Simulation summary

Calculations on SnCd2GeP4 [I-4] (at 300 K) with r²SCAN yield a phonon frequency below which 50% of the heat is carried of 39 cm-1 and a phonon frequency below which 90% of the heat is carried of 75 cm-1.

With r2SCAN shifted to the HSE06 gap, we obtain for CdCuAgSiS4 [I-4] a long-wavelength index of refraction of 2.44, an electronic part of the relative permittivity (εel) of 5.97, a refractive index n (λ = 589 nm) of 2.65, a birefringence Δn at long wavelengths of 0.006, a Δn at 589 nm of 0.045 and an absorption threshold for vertical transitions at α = 1 μm⁻¹ of 2.18 eV.